Computed values

With r2SCAN, we obtain for Zn7Ga2 in P-31m a density of 7.31 g/cm³, an energy above competing phases of 57 meV/atom, a cohesive energy of 1.72 eV/atom and a states at Fermi level of 0.26 per eV per atom. Calculations on monoclinic RbAgPS₃ in P2₁/c, no. 14 with r2SCAN yield a density of 3.31 g/cm³, an energy above competing phases of -21 meV/atom and a cohesive energy of 3.36 eV/atom.